Simulation summary

At the PBEsol level, Cs2KCuF6 in Fm-3m shows a cell volume (40 atoms) of 709.8 Å³. According to r²SCAN, half-Heusler MgNiSb in F-43m has a cell volume of 219.4 Å³ and a number of formula units Z of 4. According to MS-B86bl, Sr2LuWO6 in C2/m has a cell volume (Z = 2) of 280.2 Å³. At the r2SCAN+rVV10 level, SnTe5 in P2/m shows a cell volume (6 atoms) of 193.0 Å³ and a volume per atom of 32.17 Å³.